DFT results

Formula; Symmetry; Method; γ_el [mJ/(mol K²)]
Co₄PtGe₄; I4/mmm, No. 139; PBEsol+DMFT; 32.778